formula; space group; functional; lowest optical phonon frequency [cm⁻¹]
V2SrO5; No. 59; r2SCAN+U; 82